Calculated properties

## Na2O2 (P-62m)
revPBE+D3 results
unit cell volume (12 atoms): 147.5 Å³

## CdZn4Se5 (R3m)
SevenNet-l3i5+D3(BJ) (machine-learned potential) results
unit cell volume (hexagonal axes): 714.9 Å³
number of formula units Z: 3
volume per atom: 23.83 Å³